[r2SCAN+rVV10] beta-V2O5: percent change of axes for 1 percent of volume (a) = 0.14, percent change of axes for 1 percent of volume (b) = 0.00, percent change of axes for 1 percent of volume (c) = 0.86
[r²SCAN] tetragonal YAu2 [I4/mmm]: percent change of axes for 1 percent of volume (a) = 0.40, percent change of axes for 1 percent of volume (c) = 0.20
[r²SCAN] rhombohedral Zr3NbC4 [R-3m]: percent change of axes for 1 percent of volume (a) = 0.34, percent change of axes for 1 percent of volume (c) = 0.33
[r²SCAN] monoclinic Y4Fe3B6 [C2/m]: percent change of axes for 1 percent of volume (a) = 0.23, percent change of axes for 1 percent of volume (b) = 0.28, percent change of axes for 1 percent of volume (c) = 0.53
[r²SCAN] BaCdO2 [Pnma]: percent change of axes for 1 percent of volume (a) = 0.34, percent change of axes for 1 percent of volume (b) = 0.33, percent change of axes for 1 percent of volume (c) = 0.33